Simulation summary

* I41/a CaWO4(001) on 4H SiC(11-20): r2SCAN+rVV10 with HSE06 band edges valence band offset of CaWO₄ with respect to SiC -2.75 eV, conduction band offset of CaWO₄ with respect to SiC -0.31 eV
* orthorhombic PdCu₅Au₆ in Cmmm: r2SCAN interband part of Im ε(ω) at a photon energy of 0.5 eV 75, interband part of Im ε(ω) at a photon energy of 0.75 eV 23, interband part of Im ε(ω) at a photon energy of 1 eV 10, interband part of Im ε(ω) at a photon energy of 1.25 eV 6.5, interband part of Im ε(ω) at a photon energy of 1.5 eV 7.4, interband part of Im ε(ω) at a photon energy of 2 eV 10
* Fe9Al2Pt in P-3m1: LDA (VWN) computed E_gap 0.00 eV
* orthorhombic PdPtGe₄ in Pnc2: r2SCAN average interband dielectric loss factor ε″ over the 800–2500 nm band 32
* spinel mercury chromium sulfide: r2SCAN mean phonon frequency ⟨ω⟩ for Hg atoms 68 cm⁻¹, mean phonon frequency ⟨ω⟩ for Cr atoms 234 cm⁻¹, mean phonon frequency ⟨ω⟩ for S atoms 271 cm⁻¹
* rhombohedral Ba₈Pt₃P in R3̄m: r2SCAN+rVV10 overall nucleus-to-nucleus thickness of the 2D sheet 3.34 Å, layer strain upon isolation from the bulk 0.5 %, repeat distance per layer in the bulk 7.51 Å, shortest interlayer contact 4.93 Å
* Bi2SbAsO8 in P-1, gap: G0W0: MPB, on r2SCAN+rVV10 with the gap of G0W0 from r2SCAN lower wavelength bound of a waveguide's anomalous-dispersion regime 567 nm
* rhombohedral Zr₃O in R3̄c, (112̄0) biaxial strain, ε = +2%: SevenNet-0 (machine-learned potential) strain energy per atom 5.593 meV atom⁻¹, average of the two in-plane principal stresses (tension taken as positive) 2.385 GPa
* hexagonal ZrRhGa in P6̄2m: r2SCAN (remark: metallic, and in good metals electrons carry most of the heat) B/G ratio 3.39, longitudinal acoustic velocity 5.08 km/s, shear wave velocity 2.34 km/s, mean sound speed 2.63 km/s, θ_D 306 K, minimum lattice thermal conductivity 0.82 W/mK
* monoclinic Sr₃Pt₄Zn₇ in C2/m: r2SCAN DOS at the Fermi level 0.42 per eV per atom
* cubic NaCl(100)/orthorhombic Rb₂S₃(010): r2SCAN+rVV10 W_sep 0.331 J/m², minimum interfacial distance 2.90 Å, interface dipole potential 0.809 eV
* SrAl2SiO3N2 in P212121, holes: HSE06+SOC (remark: The holes are so heavy that they may hop rather than move in bands, which the calculation assumes) S (300 K, doping 1e+18 cm⁻³) 708 uV/K, S (300 K, doping 1e+19 cm⁻³) 510 uV/K, S (300 K, doping 1e+20 cm⁻³) 312 uV/K, S (300 K, doping 1e+21 cm⁻³) 121 uV/K
* SbAsO4 in I41md: r2SCAN lowest optical-branch frequency at the BZ center (negative for an imaginary mode) -154.8 cm⁻¹
* cubic Fr₂NaEuCl₆ in Fm3̄m: r2SCAN+rVV10 ΔE to next VB (same spin) 0.00 eV, energy distance to the opposite-spin VBM 0.24 eV
* C20H20F4N8O10 in P-1: r2SCAN+rVV10 conduction-band density-of-states effective mass 6.0 m0, N_c at 300 K 3.7e+20 cm^-3, energy separation between the two lowest conduction bands 0.03 eV, m_h* 14 m0, effective hole mass for density of states calculations 8.6 m0, N_V (300 K) 6.3e+20 cm^-3
* tetragonal Mg₅RhAg₄ in P4/mmm: r2SCAN dip position in the reflection spectrum 600 nm, reflectance at the dip minimum 68 %